First-principles data

Within DFT (r2SCAN), trigonal UTa2C2 [P-3m1, no. 164] is found to have a theoretical density of 14.64 g/cm3, an energy above the lowest-energy combination of other phases of 152 meV per atom, a cohesive energy E_c of 7.77 eV per atom and a density of states at the Fermi level of 0.72 per eV per atom.